Simulation summary

[r2SCAN] tribarium tungstate (C2/m, #12): bulk modulus B0 = 101 GPa
[HSE06+SOC] Ba(SCN)Cl (P2_1/m, #11), electrons as charge carriers: Seebeck coefficient at 600 K and a carrier concentration of 1e+18 cm⁻³ = -702 μV/K, Seebeck coefficient at 600 K and a carrier concentration of 1e+19 cm⁻³ = -503 μV/K, Seebeck coefficient at 600 K and a carrier concentration of 1e+20 cm⁻³ = -308 μV/K, Seebeck coefficient at 600 K and a carrier concentration of 1e+21 cm⁻³ = -129 μV/K
[r2SCAN+rVV10] NaTlBr3 (C2/c, #15): shortest Tl–Br bond length = 2.72 Å, shortest Na–Br bond length = 2.96 Å
[r2SCAN] Mg(OH)F (P212121): formation energy relative to the convex hull = 0.0 meV/atom, cohesion energy = 4.56 eV atom⁻¹, mass density = 2.88 g/cm³ [experimental value: Mg(OH)F (phase not stated): density 2.743 g/cm³ (X-ray density, X-ray cell volume)]
[HSE06] C16H12N4S2 (P-1, #2): calculated smallest direct band-gap energy Eg,dir = 2.70 eV, calculated band gap including spin-orbit coupling = 2.70 eV
[r2SCAN+rVV10] BaAs2 (P2_1/c, #14): formation energy relative to the convex hull = 1 meV/atom, cohesion energy = 3.77 eV atom⁻¹, mass density = 5.32 g/cm³
[r2SCAN] Ni2CuAl3 (Cmmm, #65), pressurized to 20 GPa: lowest optical phonon frequency at Γ (imaginary shown as negative) = 106.0 1/cm
[r2SCAN] Y2IrAu3Al4 (P-4m2): ε2^inter(0.5 eV) = 76, ε2^inter(0.75 eV) = 50, ε2^inter(1 eV) = 34, ε2^inter(1.25 eV) = 23, ε2^inter(1.5 eV) = 17, ε2^inter(2 eV) = 12
[r2SCAN+rVV10 with HSE06 band edges] cubic CdS(110)/hexagonal InGaO3(11-20) heterojunction: valence band discontinuity ΔEv (positive if higher in CdS) = 1.60 eV, conduction band discontinuity ΔEc (positive if higher in CdS) = 0.414 eV
[r2SCAN] Co2PdPt3 (P4/mmm): Co-site μ_spin magnitude (incl. SOC) = 2.21 μB, Pd-site μ_spin magnitude (incl. SOC) = 0.19 μB, Pt-site μ_spin magnitude (incl. SOC) = 0.37 μB, total spin moment M_spin with spin–orbit coupling (SOC) = 5.44 μB per formula unit
[r2SCAN] Co3Ru (I4/mmm, #139): real relative permittivity (n² − k²) at 633 nm = -4.0, imaginary part of the relative permittivity at 633 nm = 31
[r2SCAN] antifluorite dimagnesium silicide, evaluated at temperature T = 300 K: median mean free path Λ of thermal energy carriers = 27 nm, median group velocity of heat-carrying phonons = 4.3 km/s, median heat-carrier lifetime = 5.4 ps
[r2SCAN] Ti8Bi2Te (C2/m, #12): Weiss temperature θW = -40 K
[r2SCAN] SrW2Ni (P21/m): mass density = 9.41 g/cm³, ΔE vs. competing phases = 90 meV/atom, cohesion energy = 5.53 eV atom⁻¹, density of states at the Fermi level = 0.59 per eV per atom
[N12-SX] AlBN2 (R3m), +1.5% uniaxial strain along [0001]: calculated band-gap energy = 4.07 eV
[r2SCAN] GeSi3 (Pmma, #51): calculated band-gap energy = 0.67 eV